C₄CoSc₃ [Immm] by MACE-MPA-0 (machine-learned potential) => unit-cell volume 177.3 Å³, number of atoms in the cell 16, volume per atom 11.08 Å³
bismuth triselenide (Bi₂Se₃) [C2/m] by r2SCAN+rVV10 => conventional cell volume 595.4 Å³, number of formula units Z 4